{"compound": "HfOS", "space_group": "P213", "method": "PET-OMAD-S (machine-learned potential)", "bulk modulus [GPa]": 142}
{"compound": "BaPb2O4", "space_group": "C2/m", "method": "r²SCAN", "calculated band gap [eV]": 1.7}
{"compound": "sphalerite-type CdTe", "system": "at p = 4.5 GPa", "method": "HSE03", "calculated smallest direct gap [eV]": 1.571, "lab value": "CdTe (F-43m) at ambient pressure: band gap = 1.56 eV (0 K)"}
{"compound": "BaMgBiCl", "space_group": "P4/nmm", "system": "temperature: 300, bands: hse06, carriers: electrons, doping: 19", "method": "r²SCAN's bands fitted to HSE06's (with spin-orbit coupling)", "band gap of the bands used, in HSE06 with spin-orbit coupling [eV]": 1.00}
{"compound": "MgGeN2", "space_group": "P3m1", "method": "GGA-PBEsol", "elastic constant C33 [GPa]": 281.2, "elastic constant C44 [GPa]": 55.05, "Poisson's ratio (Hill average)": 0.280, "longitudinal speed of sound in a polycrystal [km/s]": 7.364, "transverse speed of sound in a polycrystal [km/s]": 4.072, "elastic Debye temperature [K]": 590.4}
{"compound": "LaRuSiH", "space_group": "P4/nmm", "method": "r²SCAN", "formation energy [eV/atom]": -0.9}
{"compound": "RbTcN2", "space_group": "I-42d", "method": "a test of r²SCAN+rVV10's magnetic order (no splitting calculated)", "mean altermagnetic splitting in HSE06 [eV]": 0.000}
{"compound": "La6Si4I5", "space_group": "Amm2", "method": "r²SCAN+rVV10", "calculated band gap [eV]": 0.0}
{"compound": "rhombohedral LaOF", "method": "r²SCAN+rVV10", "density [g/cm³]": 6.10, "energy above competing phases [meV/atom]": -54, "cohesive energy [eV/atom]": 6.86, "lab value": "LaOF (CaF2 type, Fm-3m): density = 6 g/cm³ (X-ray density from lattice constants, X-ray diffraction)"}
{"compound": "Ga2AlP3", "space_group": "I-4m2", "method": "MS2", "volume [Å³/atom]": 21}
{"compound": "NaMn2SbTe", "space_group": "I41md", "method": "r²SCAN", "calculated band gap [eV]": 0.7}
{"compound": "AlB2-type YB2", "method": "GGA-PBEsol", "phonon-limited resistivity at 300 K along the best direction [μΩ cm]": 12.06, "ratio of the highest to the lowest resistivity by direction": 1.21, "phonon-limited resistivity at 77 K by Ziman's formula [μΩ cm]": 0.85, "rise of the phonon-limited resistivity with temperature at 300 K [% per K]": 0.49, "Drude lifetime of the electrons at 300 K [fs]": 13.7, "plasma energy in PBEsol [eV]": 5.29}
{"compound": "Sc2TiB4H2", "space_group": "R-3m", "method": "r²SCAN", "phonon-limited resistivity at 300 K along the best direction in r2SCAN [μΩ cm]": 17.36, "ratio of the highest to the lowest resistivity by direction in r2SCAN": 1.03, "phonon-limited resistivity at 77 K by Ziman's formula in r2SCAN [μΩ cm]": 0.73, "rise of the phonon-limited resistivity with temperature at 300 K [% per K]": 0.534, "Drude lifetime of the electrons at 300 K in r2SCAN [fs]": 15.0, "plasma energy in r2SCAN [eV]": 4.29}
{"compound": "MgPtIn", "space_group": "P-62m", "method": "r²SCAN", "formation energy [eV/atom]": -0.7}
{"compound": "TiMoTe4", "space_group": "P-6m2", "method": "DFT-LDA", "density of states within about 0.4 eV of the Fermi level [states/eV per atom]": 0.430}
{"compound": "BiSbSe3", "space_group": "R3m", "system": "nanosheet, 2 monolayers", "method": "PET-OMat-S+D3(BJ) (machine-learned potential)", "cleavage energy [J/m2]": 0.4}